Formula	Space group	Functional	Cell volume V (12 atoms) [Å³]
LaIrNi	Imma	DFT (PBEsol)	205.5